Computed values

We ran HSE06+SOC on electron transport in CdSnAsP in I2_12_12_1 and found that its Seebeck coefficient at 600 K and a carrier concentration of 1e+18 cm⁻³ is -235 μV/K and its Seebeck coefficient at 600 K and a carrier concentration of 1e+19 cm⁻³ is -91 μV/K.
We ran r2SCAN+SOC on holes in Mg(IO3)2 in P21 (remark: The holes are so heavy that they may hop rather than move in bands, which the calculation assumes) and found that its Seebeck coefficient at 600 K and a carrier concentration of 1e+18 cm⁻³ is 821 μV/K, its Seebeck coefficient at 600 K and a carrier concentration of 1e+19 cm⁻³ is 623 μV/K, its Seebeck coefficient at 600 K and a carrier concentration of 1e+20 cm⁻³ is 425 μV/K and its Seebeck coefficient at 600 K and a carrier concentration of 1e+21 cm⁻³ is 232 μV/K.
We ran r2SCAN+SOC on hole-type charge carriers in Bi2Se2S in R3m (remark: The undoped crystal's own electrons and holes change the coefficient by 10 μV/K or more up to 10¹⁸ per cm³ at 300 K, up to 10¹⁹ at 600 K and up to 10²⁰ at 900 K, and the second set's often at heavier doping and lower temperature too. Those values, of which some even have their sign reversed, hang on the gap, and on giving electrons and holes the same relaxation time. r2SCAN usually makes a gap too narrow. HSE06 gives these bands a gap of 0.38 eV) and found that its Seebeck coefficient at 600 K and a carrier concentration of 1e+19 cm⁻³ is 321 μV/K, its Seebeck coefficient at 600 K and a carrier concentration of 1e+20 cm⁻³ is 269 μV/K and its Seebeck coefficient at 600 K and a carrier concentration of 1e+21 cm⁻³ is 119 μV/K.
We ran HSE06+SOC on hole-type charge carriers in ordered Mg0.5Hg0.25Zn0.25S in I-42m and found that its Seebeck coefficient at 600 K and a carrier concentration of 1e+18 cm⁻³ is 722 μV/K, its Seebeck coefficient at 600 K and a carrier concentration of 1e+19 cm⁻³ is 524 μV/K, its Seebeck coefficient at 600 K and a carrier concentration of 1e+20 cm⁻³ is 329 μV/K and its Seebeck coefficient at 600 K and a carrier concentration of 1e+21 cm⁻³ is 154 μV/K.
When holes in CsSmO2 in P63/mmc is calculated with r2SCAN+SOC, the Seebeck coefficient at 600 K and a carrier concentration of 1e+18 cm⁻³ is 846 μV/K, the Seebeck coefficient at 600 K and a carrier concentration of 1e+19 cm⁻³ is 647 μV/K, the Seebeck coefficient at 600 K and a carrier concentration of 1e+20 cm⁻³ is 450 μV/K and the Seebeck coefficient at 600 K and a carrier concentration of 1e+21 cm⁻³ is 258 μV/K.
When hole-type charge carriers in Ag2MgGeO4 in I-4 is calculated with HSE06+SOC, the Seebeck coefficient at 600 K and a carrier concentration of 1e+18 cm⁻³ is 814 μV/K, the Seebeck coefficient at 600 K and a carrier concentration of 1e+19 cm⁻³ is 616 μV/K, the Seebeck coefficient at 600 K and a carrier concentration of 1e+20 cm⁻³ is 418 μV/K and the Seebeck coefficient at 600 K and a carrier concentration of 1e+21 cm⁻³ is 218 μV/K.
When hole-type charge carriers in ordered Hg0.5Zn0.5Se0.5S0.5 in R3m is calculated with r2SCAN+SOC (remark: The undoped crystal's own electrons and holes change the coefficient by 10 μV/K or more up to 10¹⁸ per cm³ at 600 K and up to 10¹⁹ at 900 K, and the second set's often at heavier doping and lower temperature too. Those values hang on the gap, and on giving electrons and holes the same relaxation time. r2SCAN usually makes a gap too narrow. HSE06 gives these bands a gap of 1.18 eV), the Seebeck coefficient at 600 K and a carrier concentration of 1e+18 cm⁻³ is 623 μV/K, the Seebeck coefficient at 600 K and a carrier concentration of 1e+19 cm⁻³ is 440 μV/K, the Seebeck coefficient at 600 K and a carrier concentration of 1e+20 cm⁻³ is 251 μV/K and the Seebeck coefficient at 600 K and a carrier concentration of 1e+21 cm⁻³ is 105 μV/K.
When electron transport in La3CuSiS7 in P6_3 is calculated with HSE06+SOC, the Seebeck coefficient at 600 K and a carrier concentration of 1e+18 cm⁻³ is -603 μV/K, the Seebeck coefficient at 600 K and a carrier concentration of 1e+19 cm⁻³ is -405 μV/K, the Seebeck coefficient at 600 K and a carrier concentration of 1e+20 cm⁻³ is -209 μV/K and the Seebeck coefficient at 600 K and a carrier concentration of 1e+21 cm⁻³ is -37 μV/K.
When electron transport in IrSi3P3 in P2_1 is calculated with r2SCAN+SOC, the Seebeck coefficient at 600 K and a carrier concentration of 1e+18 cm⁻³ is -647 μV/K, the Seebeck coefficient at 600 K and a carrier concentration of 1e+19 cm⁻³ is -450 μV/K, the Seebeck coefficient at 600 K and a carrier concentration of 1e+20 cm⁻³ is -259 μV/K and the Seebeck coefficient at 600 K and a carrier concentration of 1e+21 cm⁻³ is -96 μV/K.
We ran r2SCAN+SOC on hole-type charge carriers in CuGa3As2Se2 in P-4m2 (remark: The undoped crystal's own electrons and holes change the coefficient by 10 μV/K or more up to 10¹⁹ per cm³ at 600 K and up to 10²⁰ at 900 K, and the second set's often at heavier doping and lower temperature too. Those values, of which some even have their sign reversed, hang on the gap, and on giving electrons and holes the same relaxation time. r2SCAN usually makes a gap too narrow. HSE06 gives these bands a gap of 0.91 eV) and found that its Seebeck coefficient at 600 K and a carrier concentration of 1e+18 cm⁻³ is -79 μV/K, its Seebeck coefficient at 600 K and a carrier concentration of 1e+19 cm⁻³ is 388 μV/K, its Seebeck coefficient at 600 K and a carrier concentration of 1e+20 cm⁻³ is 256 μV/K and its Seebeck coefficient at 600 K and a carrier concentration of 1e+21 cm⁻³ is 110 μV/K.
When electron transport in As2Se3 in C2/m is calculated with r2SCAN+SOC (remark: The undoped crystal's own electrons and holes change the coefficient by 10 μV/K or more up to 10¹⁹ per cm³ at 900 K, and the second set's often at heavier doping and lower temperature too. Those values hang on the gap, and on giving electrons and holes the same relaxation time. r2SCAN usually makes a gap too narrow. HSE06 gives these bands a gap of 1.03 eV), the Seebeck coefficient at 600 K and a carrier concentration of 1e+18 cm⁻³ is -532 μV/K, the Seebeck coefficient at 600 K and a carrier concentration of 1e+19 cm⁻³ is -341 μV/K, the Seebeck coefficient at 600 K and a carrier concentration of 1e+20 cm⁻³ is -164 μV/K and the Seebeck coefficient at 600 K and a carrier concentration of 1e+21 cm⁻³ is -69 μV/K.
We ran HSE06+SOC on electron transport in Ba6Hf5S16 in I4/mmm and found that its Seebeck coefficient at 600 K and a carrier concentration of 1e+18 cm⁻³ is -469 μV/K, its Seebeck coefficient at 600 K and a carrier concentration of 1e+19 cm⁻³ is -273 μV/K and its Seebeck coefficient at 600 K and a carrier concentration of 1e+20 cm⁻³ is -104 μV/K.
We ran HSE06+SOC on electron transport in MgZrPt2Sb2 in I-42d and found that its Seebeck coefficient at 600 K and a carrier concentration of 1e+18 cm⁻³ is -392 μV/K, its Seebeck coefficient at 600 K and a carrier concentration of 1e+19 cm⁻³ is -235 μV/K, its Seebeck coefficient at 600 K and a carrier concentration of 1e+20 cm⁻³ is -130 μV/K and its Seebeck coefficient at 600 K and a carrier concentration of 1e+21 cm⁻³ is -112 μV/K.
We ran HSE06 hybrid DFT on hole-type charge carriers in beta-LiErO2 and found that its Seebeck coefficient at 600 K and a carrier concentration of 1e+18 cm⁻³ is 810 μV/K, its Seebeck coefficient at 600 K and a carrier concentration of 1e+19 cm⁻³ is 611 μV/K, its Seebeck coefficient at 600 K and a carrier concentration of 1e+20 cm⁻³ is 413 μV/K and its Seebeck coefficient at 600 K and a carrier concentration of 1e+21 cm⁻³ is 216 μV/K.
When holes in Al3BN4 in Cm is calculated with r2SCAN+SOC, the Seebeck coefficient at 600 K and a carrier concentration of 1e+18 cm⁻³ is 741 μV/K, the Seebeck coefficient at 600 K and a carrier concentration of 1e+19 cm⁻³ is 543 μV/K, the Seebeck coefficient at 600 K and a carrier concentration of 1e+20 cm⁻³ is 349 μV/K and the Seebeck coefficient at 600 K and a carrier concentration of 1e+21 cm⁻³ is 179 μV/K.
When electron transport in Ba2SnOF6 in Cc is calculated with HSE06+SOC, the Seebeck coefficient at 600 K and a carrier concentration of 1e+18 cm⁻³ is -532 μV/K, the Seebeck coefficient at 600 K and a carrier concentration of 1e+19 cm⁻³ is -335 μV/K, the Seebeck coefficient at 600 K and a carrier concentration of 1e+20 cm⁻³ is -154 μV/K and the Seebeck coefficient at 600 K and a carrier concentration of 1e+21 cm⁻³ is -46 μV/K.